Simulation summary

compound & symmetry & case & theory & remark & result \\
\hline
Rb4H3Cl & Cmmm & - & r2SCAN+rVV10 & - & average Rb Bader charge 0.79 e; average H Bader charge -0.78 e; average Cl Bader charge -0.85 e \\
RbLiBrCl & Cmcm & - & r2SCAN+rVV10 & - & average volume per atom 28 Å3/atom \\
monoclinic TaPd$_4$Au$_3$ & C2/m, no. 12 & - & r²SCAN & - & closest Ta–Pd contact distance 2.74 Å; closest Pd–Au contact distance 2.76 Å \\
MgFeRuP2 & I-4m2 & - & r²SCAN & - & L* value 71; color coordinate a* 2; CIE 1976 b* coordinate 4; metric chroma C*$_{ab}$ 5 \\
Sr3Fe2O4Cl2 & I4/mmm & at 600 K & r2SCAN+U & - & phonon thermal conductivity (κ$_{ph}$) 1.8 W m-1 K-1; lattice contribution to thermal conductivity in the isotopically pure limit 1.8 W m-1 K-1; lattice thermal conductivity at a crystallite size of 100 nm 1.7 W m-1 K-1; lattice contribution to the thermal diffusivity 0.77 mm²/s; isochoric heat capacity per unit volume 2.40 MJ/(m³ K); heat-capacity-weighted anharmonic linewidth-to-frequency ratio in percent 7.1 \\
rhombohedral Fe$_3$Ni$_2$ & R$\bar{3}$m, no. 166 & - & r²SCAN & - & spectral extent of optical hyperbolicity 0.00 eV; average imaginary part of the interband relative permittivity (800–2500 nm) 22 \\
RbNaZn2F6 & P4/mmm & - & HSE & - & calculated E$_g$ 6.1 eV \\
Rb3Pm2TmSe6 & C2/m & - & HSE & 4f levels left out & calculated smallest direct band-gap energy E$_g$,dir 3.14 eV \\